DFT results

Crystal & Symmetry & Functional & Result \\
\hline
monoclinic Ti$_{2}$Ta$_{2}$Nb$_{3}$ & C2/m & DFT-r2SCAN & width of hyperbolic range 0.00 eV; mean interband ε2 from 800 to 2500 nm 58 \\
Y3Mg3Ir2Ga & P-62m & DFT-r2SCAN & nearest neighbours (Mg–Ga) 2.75 Å; nearest neighbours (Mg–Ir) 2.78 Å; nearest neighbours (Y–Ir) 3.00 Å \\
monoclinic BiCdBr & Cm & r2SCAN + SOC & valence spin splitting 33 meV; conduction spin splitting 370 meV \\
cubic Rb$_{2}$LiUBr$_{6}$ & Fm$\bar{3}$m & r2SCAN+U & effective density of valence states at 300 K 1.5e+21 per cm³; distance to the next valence band of its spin 0.00 eV; distance to the valence top of the other spin 2.39 eV \\